Simulation summary

Formula	Symmetry	Functional	Lattice thermal conductivity at 300 K from the Slack model [W/(m K)]
Ag₃RbSe₂	C2/m	Slack's formula on r2SCAN+rVV10's elastic constants	0.7
AsBePSi	Cc	Slack's formula on r2SCAN's elastic constants	30.1
strontium uranate	R3̄m	Slack's formula on r2SCAN's elastic constants	5.8